First-principles data

With r2SCAN+rVV10, we obtain for Th₃LaSe₄ (Cmmm, orthorhombic) an energy above hull (E_hull) of 14 meV/atom, an atomisation energy per atom of 6.13 eV atom⁻¹, a DOS at E_F of 0.61 per eV per atom, a bare Sommerfeld coefficient of 11.44 mJ/(mol K²), a density of 9.05 g/cm³ and a ΔH_f (incl. SOC) of -1.855 eV atom⁻¹.